According to r²SCAN, ZrNbFe4 (F-43m) has a unit-cell volume (24 atoms) of 343.0 Å³.
According to DFT-LDA, fluorite-type NbH2 (Fm-3m) has a unit-cell volume of 90.75 Å³ and a number of formula units Z of 4.
At the r²SCAN level, Mo4Cr3 (I4/mmm) shows a unit-cell volume (14 atoms) of 201.9 Å³.
At the r²SCAN level, Tl2Te3 (C2/c) shows a unit-cell volume of 695.0 Å³ and a number of formula units Z of 4.